First-principles data

Formula, Space group, Method, Result
orthorhombic Bi2 Ge2 Sc5, "Cmce, orthorhombic", r2SCAN, elastic stiffness constant C11 149 GPa; elastic stiffness constant C12 42.7 GPa; elastic stiffness constant C13 41.9 GPa; elastic stiffness constant C22 144 GPa; elastic stiffness constant C23 26.9 GPa; elastic stiffness constant C33 139 GPa
SrZnF4, I41/a, HSE06, calculated electronic band gap 7.6 eV